Simulation summary

crystal  symmetry  method  cell volume V [Å³]  number of formula units Z
RuW3  Pm-3n  OFR2  122.6  2